Simulation summary

Crystal & Symmetry & Case & Functional & Remark & Result & experimental value \\
\hline
Pb$_{3}$O(OH)$_{2}$I$_{2}$ & #12 & - & DFT-r2SCAN & - & single-crystal elastic constant C11 17.6 GPa; single-crystal elastic constant C12 12.4 GPa; single-crystal elastic constant C13 8.8 GPa; single-crystal elastic constant C22 58.5 GPa; single-crystal elastic constant C23 10.8 GPa; single-crystal elastic constant C33 24.4 GPa & - \\
Ag2Mg(CO3)2 & C2/m & - & DFT-r2SCAN & - & energy above hull (E$_{hull}$) 50 meV atom⁻¹; energy of cohesion 5.03 eV atom⁻¹; calculated density 4.91 g/cc & - \\
Y$_{5}$Ge$_{2}$O$_{12}$ & #12 & -3.6% uniaxial strain along [100] & MACE-MPA-0 (machine-learned potential) & - & strain energy per atom 9.700 meV atom⁻¹; σ (uniaxial, tension positive) -6.434 GPa & - \\
film of YOF(0001) on CuPN$_{2}$(110) & - & - & r2SCAN+rVV10 & - & work per unit area to separate the interface into two free surfaces 0.67 J m-2; minimum atom–atom distance between film and substrate 1.67 Å; interface dipole -1.00 eV & - \\
NiF$_{2}$(100) on LaOS(201) & - & - & r2SCAN+rVV10 with HSE06 band edges & - & hole barrier from the film into the substrate -3.28 eV; electron barrier from the substrate into the film 0.20 eV & - \\
ScGa2 on 4H-SiC(000-1) & - & - & DFT-r2SCAN & - & specific interfacial energy 1.48 J m-2 & - \\
CaLu2O4 & Fd-3m & holes & HSE06 + spin-orbit coupling & - & Seebeck coefficient S at T = 900 K and doping concentration 1e+18 cm⁻³ 858 μV K⁻¹; Seebeck coefficient S at T = 900 K and doping concentration 1e+19 cm⁻³ 659 μV K⁻¹; Seebeck coefficient S at T = 900 K and doping concentration 1e+20 cm⁻³ 461 μV K⁻¹; Seebeck coefficient S at T = 900 K and doping concentration 1e+21 cm⁻³ 262 μV K⁻¹ & - \\
CuAl3 & P4/mmm & - & r2SCAN with the coupling to phonons & - & Sommerfeld constant γ from r2SCAN 3.56 mJ/(mol K²) & - \\
sodium manganese zirconium fluoride (Na$_{5}$MnZr$_{2}$F$_{15}$) & #63 & - & r2SCAN+U & - & single-crystal elastic constant C11 92.6 GPa; single-crystal elastic constant C12 29.8 GPa; single-crystal elastic constant C13 26.4 GPa; single-crystal elastic constant C22 97.5 GPa; single-crystal elastic constant C23 40.5 GPa; single-crystal elastic constant C33 81.7 GPa & - \\
Ca$_{3}$SiO$_{5}$ & #186 & - & DFT-r2SCAN & signs depend on the cell's orientation & second-harmonic generation coefficient d33 -0.95 pm/V; second-harmonic generation coefficient d31 0.68 pm/V & - \\
GaAs(100) with a HfRu overlayer & - & - & DFT-r2SCAN & - & specific interfacial energy 1.11 J m-2 & - \\
lanthanum yttrium scandium selenide (La$_{4}$YSc$_{3}$Se$_{8}$) & #166 & - & DFT-r2SCAN & - & hyperbolic spectral bandwidth Δ(ħω) 0.00 eV; average imaginary part of the interband relative permittivity (800–2500 nm) 7.1 & - \\
beta-Li3PO4 & Pmn21 & Li vacancy, site 2a at 0 0.16 0, in the growth that favours it most & r2SCAN with HSE06 band edges & further charges may be stable & E$_{f}$(q = +1, E$_{F}$ = E$_{VBM}$) 2.24 eV; E$_{f}$(q = 0, E$_{F}$ = E$_{VBM}$) 1.39 eV; E$_{f}$(q = -1, E$_{F}$ = E$_{VBM}$) 3.52 eV & - \\
cobalt iron silicide (Co$_{2}$FeSi) & #225 & substitutional Al on the Co site (AlCo), 1 in 16 & DFT-PBEsol & - & density of states within about 0.4 eV of the Fermi energy 1.088 states/eV per atom; spin polarization P close to the Fermi level -66.67 %; total magnetization of the cell 39.98 Bohr magnetons; maximum site-projected spin moment 2.703 Bohr magnetons & - \\
ordered CsI$_{0.2}$Br$_{0.8}$ & #139 & - & DFT-HSE06 & - & theoretical electronic band gap 4.97 eV & - \\
RbRaF6 & P-3 & - & DFT-HSE06 & doubtful: it includes the strain energy of another functional's geometry & ΔE vs. Pm-3 order -164.7 meV atom⁻¹ & - \\
cesium silver bismuth sulfide (CsAg$_{2}$BiS$_{3}$) & #14 & neutral vacant Bi site (VBi), Bi-rich & r2SCAN+rVV10 & - & formation energy 3.28 eV & - \\
C$_{6}$H$_{16}$O$_{4}$P$_{2}$ & #2 & - & DFT (LDA) & doubtful & directional harmonic mean hole mass ⟨1/m$_{h}$*⟩⁻¹ 1.534 m₀ & - \\
LiCuBeSnS4 & I-4 & Ni on Cu's site & the study of a defect (r2SCAN, along one configuration coordinate) & - & acceptor-related photoluminescence bandwidth (room temperature) 0.27 eV; total Huang-Rhys (HR) factor of the defect centre 5.8 & - \\
Tl$_{2}$Mn(SeO$_{4}$)$_{2}$·6H$_{2}$O & #14 & - & r2SCAN+U & - & bulk modulus B$_{0}$ 25 GPa & - \\
NbVMn$_{6}$ intermetallic & #123 & double counting: fixed, bands: r2scan, kelvin: 600 & r2SCAN+DMFT at 600 K with a fixed double counting, paramagnetic & - & DMFT gap in the paramagnetic phase 0.0 eV; largest dynamically screened local magnetic moment along a single axis in the paramagnetic phase (DMFT) 2.99 Bohr magnetons; largest equal-time local moment along one axis in DMFT 3.34 Bohr magnetons & - \\
Cu2P3O10 & P21/m & - & DFT-r2SCAN & - & logarithmic volume derivative of the magnetic moment 0.02; bulk modulus B 85.7 GPa & - \\
TiSeS4 & P2/m & -1.2% biaxial strain in the (100) plane & DFT (LDA) & - & theoretical minimum vertical band gap 0.575 eV & - \\
bct Si & I4/mmm & - & DFT-HSE06 & - & theoretical minimum vertical band gap 0.954 eV & Si (Fd-3m): smallest direct gap = 3.4 eV (298 K, at Γ) \\
CaMg$_{4}$Cu$_{2}$ intermetallic & #65 & - & DFT-r2SCAN & - & Cu NQCC (absolute value) 10.1 MHz; position of the highest-frequency peak in the copper NQR spectrum 5.05 MHz & - \\
Sb$_{2}$InSe$_{4}$Cl & #12 & - & DFT-PBEsol & doubtful & ε(0) 62.1 & - \\
copper indium aluminum telluride (Cu$_{2}$InAlTe$_{4}$) & #121 & (100) face, 15.2 Å film & DFT-r2SCAN & - & surface electron affinity χ 3.97 eV & - \\
Ca$_{3}$SeO$_{6}$ & #14 & - & DFT-r2SCAN & - & single-crystal elastic constant C44 76.5 GPa; single-crystal elastic constant C55 64.8 GPa; single-crystal elastic constant C66 83.5 GPa; single-crystal elastic constant C15 -0.6 GPa; single-crystal elastic constant C25 -20.2 GPa; single-crystal elastic constant C35 24.7 GPa & - \\
indium vanadium chloride (InVCl$_{3}$) & #185 & - & r2SCAN+rVV10 & - & magnetization M 0.00 Bohr magnetons per atom & - \\
Ni$_{3}$Ga$_{2}$Al intermetallic & #123 & - & DFT-r2SCAN & - & Fermi-level DOS projected onto Ni 3d orbitals (per eV per Ni atom) 0.49; Fermi-level DOS projected onto Ga 4s orbitals (per eV per Ga atom) 0.047; Fermi-level DOS projected onto Ga 4p orbitals (per eV per Ga atom) 0.24; Fermi-level DOS projected onto Al 3p orbitals (per eV per Al atom) 0.23 & - \\
Fe$_{2}$Ga intermetallic & #62 & - & r2SCAN + spin-orbit coupling & - & net spin magnetization 1.57 T & - \\
gold tin arsenide (AuSn$_{3}$As) & #12 & - & r2SCAN+rVV10 & - & density of states at the Fermi level 0.37 per eV per atom & - \\